DFT results

Ga$_{3}$ZnPt$_{4}$Ca$_{2}$ [P$\bar{4}$m2] / r²SCAN / calculated band-gap energy (incl. SOC): 0.00 eV
Y$_{2}$LiTe$_{3}$ [Immm] / r²SCAN+rVV10 / calculated band-gap energy (incl. SOC): 0.00 eV
Ru$_{3}$W [I4/mmm] / r²SCAN / calculated band-gap energy (incl. SOC): 0.00 eV
Zn$_{2}$PtPd [P4/mmm] / r²SCAN / calculated band-gap energy (incl. SOC): 0.00 eV
BiSb2Te3 [P-3m1] / r²SCAN+rVV10 / calculated band-gap energy (incl. SOC): 0.00 eV
La$_{2}$Sn$_{1.8}$Zr$_{0.2}$O$_{7}$ [Fd$\bar{3}$m], random solid solution / HSE06 / calculated band-gap energy (incl. SOC): 4.60 eV
Ir$_{2}$BaO$_{6}$ [P$\bar{3}$1m] / r²SCAN / calculated band-gap energy (incl. SOC): 0.00 eV
Sn$_{6}$PtSr$_{2}$ [P$\bar{3}$m1] / r²SCAN / calculated band-gap energy (incl. SOC): 0.00 eV
Co$_{5}$WTi$_{6}$ [Cmmm] / r²SCAN / calculated band-gap energy (incl. SOC): 0.00 eV
Ac$_{3}$Na$_{4}$SbS$_{8}$ [R$\bar{3}$m] / r²SCAN+rVV10 / calculated band-gap energy (incl. SOC): 2.17 eV
Ti10CrBi4Sb [I422] / r²SCAN / calculated band-gap energy (incl. SOC): 0.00 eV
KCmMo$_{2}$O$_{8}$ [I$\bar{4}$] / r²SCAN / calculated band-gap energy (incl. SOC): 2.98 eV
Bi2S1.5Se1.5 [Pnma], random alloy / HSE06 / calculated band-gap energy (incl. SOC): 1.28 eV / calculated minimum direct band gap: 1.85 eV / calculated bandgap bowing coefficient b: 0.24 eV